PBEsol gives AlAs$_{2}$B (R3m, rhombohedral) a cell volume V (hexagonal axes, 12 atoms) of 218.1 Å³.
r2SCAN predicts that zincblende palladium hydride has a conventional cell volume (8 atoms) of 74.40 Å³.
PET-OMat-S (machine-learned potential) predicts that AgAl$_{2}$B$_{6}$ (P6/mmm, hexagonal) has a unit cell volume of 82.58 Å³, a number of atoms in the cell of 9 and a volume per atom of 9.176 Å³.
r²SCAN+rVV10 predicts that CoGa2Se3 (P-1) has a volume of the conventional unit cell of 551.3 Å³ and a number of formula units Z of 4.
PBE+D3(BJ) gives WMoSe3Te (P3m1) a conventional cell volume of 124.9 Å³, a number of atoms in the cell of 6 and a volume per atom of 20.82 Å³.
r²SCAN0 gives F$_{4}$Li$_{2}$Mg (P4$_{1}$22, tetragonal) a volume of the conventional unit cell (28 atoms) of 273.8 Å³.
PET-OMAD-S (machine-learned potential) predicts that SnTe$_{4}$Ti (Imma, orthorhombic) has a unit cell volume (24 atoms) of 714.5 Å³.
r2SCAN gives NiTbZn (P$\bar{6}$2m, hexagonal) a volume of the unit cell of 158.0 Å³ and a number of formula units Z of 3.
PET-OMat-S (machine-learned potential) predicts that LaP$_{2}$Pt$_{2}$Sr (P$\bar{3}$m1, trigonal) has a volume of the unit cell (Z = 1) of 131.2 Å³.
PBE gives B$_{2}$Os$_{7}$Zn (P3m1, trigonal) a cell volume of 255.6 Å³ and a number of atoms in the cell of 20.
PBEsol predicts that C$_{2}$OZr$_{6}$ (P4$_{2}$/mnm, tetragonal) has a cell volume V (18 atoms) of 292.8 Å³.
r2SCAN gives S$_{2}$SeZn$_{3}$ (Cmc2$_{1}$, orthorhombic) a unit cell volume of 494.1 Å³ and a number of atoms in the cell of 24.
PBE gives LaPd$_{2}$Sb$_{4}$Sc (P4mm, tetragonal) a cell volume (Z = 1) of 191.3 Å³.
PET-OMat-S (machine-learned potential) gives BaAuCd3 (I4mm) a unit-cell volume of 280.1 Å³ and a number of formula units Z of 2.
r2SCAN gives Mg2ScZn (I4/mmm) a cell volume (16 atoms) of 323.3 Å³.
r²SCAN+rVV10 predicts that B$_{3}$FH$_{4}$Mg$_{4}$O$_{6}$ (C2/c, monoclinic) has a cell volume V of 972.0 Å³, a number of atoms in the cell of 72 and a volume per atom of 13.50 Å³.
PBEsol predicts that Ge$_{3}$La$_{2}$Ni$_{2}$Pd$_{2}$Zn$_{3}$ (P$\bar{3}$m1, trigonal) has a volume of the unit cell of 204.9 Å³, a number of atoms in the cell of 12 and a volume per atom of 17.07 Å³.
r2SCAN predicts that Sr5Rh2Bi (I4/mcm) has a cell volume (Z = 4) of 1040 Å³ and a volume per atom of 32.51 Å³.
PET-MAD-S 1.6 (machine-learned potential) gives As$_{3}$Ga$_{6}$N$_{2}$Sb (Cm, monoclinic) a unit cell volume (24 atoms) of 462.6 Å³ and a volume per atom of 19.27 Å³.
r2SCAN predicts that BaPbAl4O8 (P21) has a conventional cell volume (Z = 2) of 405.4 Å³ and a volume per atom of 14.48 Å³.
PET-OMat-S (machine-learned potential) gives Ni$_{6}$Sc$_{2}$Si (P$\bar{3}$m1, trigonal) a conventional cell volume of 117.7 Å³ and a number of atoms in the cell of 9.
PBEsol gives beta-diniobium carbide a unit cell volume (Z = 3) of 123.2 Å³.
r2SCAN predicts that FeGa$_{2}$Mn (P4/mmm, tetragonal) has a unit-cell volume (Z = 1) of 53.72 Å³.
r²SCAN+rVV10 predicts that AsTe$_{3}$Y$_{3}$ (P2$_{1}$/m, monoclinic) has a cell volume V of 437.6 Å³, a number of formula units Z of 2 and a volume per atom of 31.26 Å³.